DFT results

Al2Au4MgZn [R-3m]
functional: r2SCAN
energy above the convex hull: 60 meV per atom
E_coh: 3.37 eV atom⁻¹
D(E_F): 0.23 per eV per atom
Sommerfeld parameter γ from the bare DOS at E_F: 4.32 mJ/(mol K²)
crystal density: 11.9 g/cc
formation energy with SOC: -0.383 eV atom⁻¹

Cl9RbW3 [P-3]
functional: r2SCAN+U
isochoric heat capacity C_V at T = 50 K: 110 J/(mol K)
isochoric heat capacity C_V at T = 100 K: 199 J/(mol K)
isochoric heat capacity C_V at T = 200 K: 277 J/(mol K)
isochoric heat capacity C_V at T = 298 K: 300 J/(mol K)
isochoric heat capacity C_V at T = 600 K: 318 J/(mol K)
isochoric heat capacity C_V at T = 1000 K: 322 J/(mol K)

Gd3InO6 [R-3]
functional: r2SCAN
isochoric heat capacity C_V at T = 50 K: 37 J/(mol K)
isochoric heat capacity C_V at T = 100 K: 94 J/(mol K)
isochoric heat capacity C_V at T = 200 K: 171 J/(mol K)
isochoric heat capacity C_V at T = 298 K: 206 J/(mol K)
isochoric heat capacity C_V at T = 600 K: 237 J/(mol K)
isochoric heat capacity C_V at T = 1000 K: 245 J/(mol K)

AlBaCu2 [P63/mmc]
functional: r2SCAN
energy above the convex hull: 0.0 meV per atom
E_coh: 3.58 eV atom⁻¹
D(E_F): 0.49 per eV per atom
Sommerfeld parameter γ from the bare DOS at E_F: 4.68 mJ/(mol K²)
crystal density: 5.26 g/cc

Mn2Ni9Ta [P4/mmm]
functional: r2SCAN
energy above the convex hull: 11 meV per atom
E_coh: 4.93 eV atom⁻¹
D(E_F): 0.50 per eV per atom
Sommerfeld parameter γ from the bare DOS at E_F: 14.2 mJ/(mol K²)
crystal density: 9.85 g/cc
formation energy with SOC: -0.240 eV atom⁻¹

CsEuTe3Zn [Cmcm]
functional: r2SCAN+rVV10
energy above the convex hull: 33 meV per atom
E_coh: 3.25 eV atom⁻¹
D(E_F): 0.52 per eV per atom
Sommerfeld parameter γ from the bare DOS at E_F: 7.32 mJ/(mol K²)
crystal density: 5.51 g/cc
formation energy with SOC: -1.196 eV atom⁻¹

a-ZrO2–HfO2–Y2O3–TiO2 (51.9 mol% ZrO2, 32 mol% HfO2, 10.5 mol% Y2O3, 5.5 mol% TiO2)
functional: r2SCAN+rVV10
remark: a learned potential made the glass
vibrational entropy (300 K): 2.35 k_B per atom
zero-point vibrational energy (ZPVE): 67.1 meV per atom

InMnPtRh [I-4m2]
functional: r2SCAN
energy above the convex hull: 35 meV per atom
E_coh: 4.79 eV atom⁻¹
D(E_F): 0.17 per eV per atom
Sommerfeld parameter γ from the bare DOS at E_F: 1.60 mJ/(mol K²)
crystal density: 12.38 g/cc
formation energy with SOC: -0.587 eV atom⁻¹

Co2Ni2PdPt5 [P2/m], -1% uniaxial deformation along [100]
functional: PBEsol+DMFT
electronic specific-heat coefficient γ: 123.5 mJ/(mol K²)

N3Ti2Zr [I4/mmm]
functional: PBEsol+DMFT
electronic specific-heat coefficient γ: 6.582 mJ/(mol K²)

Bi2SbSe4 [C2/m]
functional: r2SCAN+rVV10
energy above the convex hull: 129 meV per atom
E_coh: 2.92 eV atom⁻¹
D(E_F): 0.28 per eV per atom
Sommerfeld parameter γ from the bare DOS at E_F: 4.62 mJ/(mol K²)
crystal density: 6.75 g/cc
formation energy with SOC: -0.197 eV atom⁻¹

TiTaCo [Fmmm]
functional: r2SCAN
energy above the convex hull: 109 meV per atom
E_coh: 5.95 eV atom⁻¹
D(E_F): 0.88 per eV per atom
Sommerfeld parameter γ from the bare DOS at E_F: 6.21 mJ/(mol K²)
crystal density: 10.65 g/cc
formation energy with SOC: -0.171 eV atom⁻¹